Calculated properties

According to MS1, NaCl-type mercury(II) oxide has a unit cell volume of 117.2 Å³ and a number of formula units Z of 4.
According to DFT (LDA), ScGaAlN3 in P3m1 has a unit cell volume (6 atoms) of 56.19 Å³.
According to DFT (r2SCAN), Fe7Co in Cmmm has a unit cell volume (Z = 2) of 185.6 Å³.
At the DFT (r2SCAN) level, ZrTa6W in Pm-3 shows a unit cell volume (8 atoms) of 149.0 Å³.
At the DFT (PBEsol) level, HgVC4N4S4 in I-4 shows a unit cell volume (Z = 2) of 665.8 Å³ and a volume per atom of 23.78 Å³.
According to DFT (PBEsol), K5H3F2 in C2/m has a unit cell volume of 402.2 Å³ and a number of formula units Z of 2.
According to SCAN, NbTaAl2 in Cmmm has a unit cell volume of 132.1 Å³ and a number of formula units Z of 2.
According to DFT (r2SCAN), LiTaIrAl in F-43m has a unit cell volume (16 atoms) of 230.4 Å³.